crystal & symmetry & theory & cell volume [Å³] & number of formula units Z \\
\hline
Cd$_2$O$_5$U & C2/c, no. 15 & DFT (PBEsol) & 462.7 & 4 \\
As$_6$B$_3$Ga$_2$In & P3m1, no. 156 & rev-vdW-DF2 & 209.0 & 1 \\